Mn3Ga [P6_3/mmc], under 4 GPa pressure by DFT (PBEsol) (remark: not the ground state) => (V − V_0)/V_0 -1.809 %